Simulation summary

cubic Ca2Si was studied in WC, where its unit cell volume equals 357.4 Å³ and its number of atoms in the cell equals 12.
Within MS0, IrPtBaSi2 in I-4m2 is found to have a unit cell volume of 210.3 Å³, a number of atoms in the cell of 10 and a volume per atom of 21.03 Å³.